First-principles data

Calculations on trigonal MoN5Ta2 in P321 with r2SCAN (remark: the magnetic order is undecided) yield a total magnetic moment of 0.42 μB per formula unit.